{"compound": "Nb-Mn-Pd compound Nb₂MnPd₉", "space_group": "P4/mmm", "method": "r2SCAN", "shortest Nb–Pd bond length [Å]": 2.69, "first-neighbor distance r(Pd–Pd) [Å]": 2.75, "shortest Mn–Pd bond length [Å]": 2.78}
{"compound": "francium silver scandium fluoride Fr₂AgScF₆", "space_group": "Fm3̄m", "method": "r2SCAN", "shortest Sc–F bond length [Å]": 2.03, "shortest Ag–F bond length [Å]": 2.50, "shortest Fr–F bond length [Å]": 3.21}
{"compound": "palladium platinum antimonide PdPt₆Sb", "space_group": "P4/mmm", "method": "r2SCAN", "shortest Pd–Pt bond length [Å]": 2.80, "first-neighbor distance r(Pt–Pt) [Å]": 2.80, "shortest Pt–Sb bond length [Å]": 2.83}
{"compound": "SrNiIrGe2", "space_group": "I-4m2", "method": "r2SCAN", "shortest Ir–Ge bond length [Å]": 2.42, "shortest Ni–Ge bond length [Å]": 2.42, "shortest Sr–Ge bond length [Å]": 3.26}
{"compound": "strontium iridium silicide SrIrSi₂", "space_group": "Cmcm", "method": "r2SCAN", "shortest Ir–Si bond length [Å]": 2.39, "shortest Sr–Si bond length [Å]": 3.19}
{"compound": "Ba-Au-In compound Ba₂AuIn₂", "space_group": "C2/m", "method": "r2SCAN", "shortest Au–In bond length [Å]": 2.88, "shortest Ba–Au bond length [Å]": 3.47}
{"compound": "Ru-Cu-Al compound RuCu₂Al₃", "space_group": "P4/mmm", "method": "r2SCAN", "shortest Ru–Al bond length [Å]": 2.54, "shortest Cu–Al bond length [Å]": 2.57}
{"compound": "Ta-Ir compound TaIr", "space_group": "Pmma", "method": "r2SCAN", "shortest Ta–Ir bond length [Å]": 2.75}
{"compound": "iron platinum selenide FePtSe₄", "space_group": "C2/m", "method": "r2SCAN+rVV10", "shortest Fe–Se bond length [Å]": 2.44, "shortest Pt–Se bond length [Å]": 2.50}
{"compound": "CdCl₂·H₂O", "space_group": "Cmcm", "method": "r2SCAN+rVV10", "shortest O–H bond length [Å]": 0.98, "shortest H–Cl bond length [Å]": 2.37, "shortest Cd–O bond length [Å]": 2.46}
{"compound": "magnesium cobalt phosphide Mg₂Co₃P", "space_group": "R3̄m", "method": "r2SCAN", "shortest Co–P bond length [Å]": 2.29, "shortest Mg–Co bond length [Å]": 2.67}
{"compound": "Sc-Ta-Ir compound ScTaIr₂", "space_group": "P4/mmm", "method": "r2SCAN", "shortest Ta–Ir bond length [Å]": 2.76, "shortest Sc–Ir bond length [Å]": 2.82}